Simulation summary

At the r2SCAN+rVV10 level, Cs$_{2}$Sc$_{2}$ZrS$_{6}$ [C2/m] shows a volume of the unit cell of 597.3 Å³ and a number of formula units Z of 2. According to r2SCAN, VCoP [Pnma] has a unit cell volume of 136.6 Å³ and a number of atoms in the cell of 12. At the r2SCAN level, Ca$_{4}$IrPt [C2/c] shows a cell volume V (Z = 4) of 643.5 Å³. At the MACE-MPA-0 (machine-learned potential) level, Mg$_{3}$Sn$_{2}$Se$_{5}$ [R-3m] shows a unit cell volume (hexagonal axes) of 716.9 Å³, a number of formula units Z of 3 and a volume per atom of 23.90 Å³. According to r2SCAN, Y3PON4 [I4/mcm] has a unit-cell volume (36 atoms) of 428.0 Å³ and a volume per atom of 11.89 Å³. At the PBEsol level, Cd$_{2}$Ge$_{2}$AsP$_{3}$ [C2] shows a cell volume of 364.6 Å³ and a number of formula units Z of 2. At the PET-MAD-S 1.6 (machine-learned potential) level, NiSi (nickel monosilicide) [Pmmn] shows a unit cell volume of 45.38 Å³ and a number of formula units Z of 2. According to PET-OMAD-S+D3(BJ) (machine-learned potential), Ga$_{3}$AlO$_{6}$ [Cm] has a unit-cell volume of 201.4 Å³ and a number of formula units Z of 2. According to PBEsol, Nb6MoRu [Fmmm] has a cell volume V of 531.5 Å³ and a number of formula units Z of 4. At the PBE+D3(BJ) level, WPCl [P-6m2] shows a unit cell volume of 101.5 Å³, a number of atoms in the cell of 6 and a volume per atom of 16.92 Å³. At the r2SCAN level, BeGeN$_{2}$ [Pmc2$_{1}$] shows a unit cell volume of 73.44 Å³ and a number of formula units Z of 2. At the BEEF-vdW level, LiS (lithium persulfide) [F-43m] shows a unit cell volume (8 atoms) of 165.9 Å³. According to r2SCAN, PbCuOSe [I4/mmm] has a cell volume V of 663.0 Å³ and a number of atoms in the cell of 32. According to r2SCAN, PbC$_{5}$ [P3m1] has a unit cell volume (6 atoms) of 58.43 Å³. According to r2SCAN+rVV10, Lu2SnO5 [Cmcm] has a unit-cell volume (Z = 4) of 468.8 Å³. At the r2SCAN+rVV10 level, CaWP$_{2}$ [P6$_{3}$/mmc] shows a unit cell volume of 143.7 Å³, a number of formula units Z of 2 and a volume per atom of 17.96 Å³. According to PBE, NaLi$_{2}$AgS$_{2}$ [Ibam] has a unit cell volume of 462.7 Å³ and a number of atoms in the cell of 24. According to SevenNet-l3i5 (machine-learned potential), VNiGe [P-6m2] has a unit-cell volume (Z = 1) of 38.67 Å³. According to r2SCAN, SmPtSi [I4$_{1}$md] has a volume of the unit cell of 249.1 Å³, a number of formula units Z of 4 and a volume per atom of 20.76 Å³. According to PBEsol, MgCd$_{4}$Se$_{5}$ [I-4] has a unit cell volume (20 atoms) of 554.0 Å³. According to rVV10, ZrWSe$_{2}$Te$_{2}$ [P-6m2] (remark: doubtful) has a cell volume V (6 atoms) of 151.8 Å³ and a volume per atom of 25.31 Å³. According to LAK, anti-NiAs-type niobium mononitride has a unit cell volume (4 atoms) of 43.80 Å³. According to r2SCAN, W$_{3}$Mo [Cmmm] has a volume of the conventional unit cell of 127.3 Å³ and a number of formula units Z of 2. At the PBEsol level, ZrRuIrAl [F-43m] shows a volume of the unit cell of 244.4 Å³ and a number of formula units Z of 4.